Calculations on the (310) face of Fe2BeSi in I4/mmm with r2SCAN meta-GGA yield a work function of 4.43 eV.
With r2SCAN meta-GGA, we obtain for PdP3 in Im-3 a plasma energy of 2.5 eV, a root mean square Fermi speed of 0.28 ×10⁶ m/s, a coupling weighted logarithmic mean phonon energy of 29 meV, a coupling weighted root mean square phonon energy of 36 meV, a lambda times mean square phonon energy of 850 meV² and a phonon energy below which half of lambda lies of 33 meV.
Calculations on the (100) surface of Al2SbAs in P-4m2 (ending in AlAs over AlSb, from the bulk band edges) with r²SCAN+rVV10 yield a surface electron affinity of 4.06 eV.
With r²SCAN+rVV10, we obtain for C9H10N4O2 in P-1 an elastic constant (C44) of 7.3 GPa, an elastic constant (C55) of 7.1 GPa, an elastic constant (C66) of 10.1 GPa, an elastic constant (C14) of -4.3 GPa, an elastic constant (C15) of -0.7 GPa and an elastic constant (C16) of 1.8 GPa.
With HSE06 hybrid DFT, we obtain for modified-fluorite RuO2 a calculated band gap of 0.92 eV. As measured, RuO2 (phase not stated) has a band gap of 0 eV (metallic, no gap).
Calculations on Sb on Si's site in amorphous Si3N4 (mean over sites) with r2SCAN meta-GGA (remark: the same calculation in HSE06 failed its lab check in oxides; a learned potential made the glass) yield a transition level above valence band (+1/0) of 0.92 eV, a transition level above valence band (0/-1) of 0.95 eV and a transition level above valence band (+1/-1) of 0.94 eV.
Calculations on CHCuN7 in P212121 with r²SCAN+rVV10 yield a mean electron effective mass of 7.10 m_e.
Calculations on CsGd2CuTeS3 in Cmcm with r²SCAN+rVV10 yield a band centre from the valence band top (filled shells, Cu 3d) of -1.66 eV, an electrons per atom (filled shells, Te 5s) of 1.7, a band centre from the valence band top (filled shells, Te 5s) of -10.36 eV, an electrons per atom (filled shells, Te 5p) of 4.7, a band centre from the valence band top (filled shells, Te 5p) of -1.74 eV and an electrons per atom (filled shells, S 3p) of 4.8.
With r2SCAN meta-GGA, we obtain for KErMo2O8 in Pbcn a hole mass (along c) of 2.2 m_e and a hole mass (along a) of 2.6 m_e.
With DFT-LDA, we obtain for FePt3Cu2 in P4/mmm a density of states within about 0.2 eV of the Fermi level of 0.692 states/eV per atom, a spin polarisation near the Fermi level of -54.35 % and a largest spin moment on one atom of 3.058 μB.
Calculations on CrAu14Sn in Amm2 with r2SCAN meta-GGA yield a sizes of spin moments (with spin-orbit coupling, Cr) of 3.84 μB.
With r²SCAN+rVV10, we obtain for I4/mmm In(001) on Cmcm BaPd(010), fit 2 a work of separation of 1.27 J/m², a shortest distance across of 2.72 Å and a contact potential of 1.91 eV.
With BLYP, we obtain for the (11-20) face of Cd4HgS2Se3 in R3m (8.5 Å thick) a surface electron affinity of 4.08 eV.
Calculations on AgO in P2/c with r2SCAN meta-GGA yield a density of 7.04 g/cm³, an energy above competing phases of 57 meV/atom, a cohesive energy of 2.95 eV/atom and a states at Fermi level of 0.47 per eV per atom. When AgO (P21/c) is measured, the density is 7.5 g/cm³ (298 K).
With r²SCAN+rVV10, we obtain for NiAl(110) on NiSi(011) a work of separation of 2.81 J/m², a work of adhesion (at most twice the metal's surface energy) of 2.81 J/m², a contact angle of 66 degrees and a spacing of 1.70 Å.
Calculations on TlF2 in P63mc with r2SCAN meta-GGA yield a bulk modulus of 58 GPa.